First-principles data

When a neutral O vacancy in CoCO3 (space group R-3c) (O-rich) is calculated with r²SCAN+U, the ΔEf is 5.16 eV.

When a neutral vacant Br site in ScOBr (space group Pmmn) (Br-rich) is calculated with r²SCAN+rVV10, the ΔEf is 3.87 eV.

When a neutral vacant Sc site in Mn6ScGe6 (space group P6/mmm) (Sc-rich) is calculated with r2SCAN, the ΔEf is 3.51 eV.

We ran r2SCAN on a neutral vacant Pd site (site 2 of 4) in Zn2AgPd9 (space group P4/mmm) (48-atom cell, from the pure elements) and found that its ΔEf is 1.14 eV.

When a neutral vacant Ru site (next to 2 Nb and 6 Ti) in Ru6NbTa2Ti3 (space group P4mm) (24-atom cell, from the pure elements) is calculated with SevenNet-0 (machine-learned potential), the ΔEf is 2.05 eV.

When a neutral vacant La site (next to 6 Se) in ordered La2S0.5Se2.5 (space group Immm) (30-atom cell, from the pure elements) is calculated with optB88-vdW (remark: doubtful: it includes the strain energy of another functional's geometry), the ΔEf is 8.66 eV.

We ran r2SCAN on neutral interstitial Ga in Al4GaP4As (space group Cm) (30-atom cell, from the pure elements) and found that its ΔEf is 3.87 eV.

When a neutral vacant Ca site in Pt4MgCa2Ge3 (space group C222) (30-atom cell, from the pure elements) is calculated with PBEsol, the ΔEf is 3.26 eV.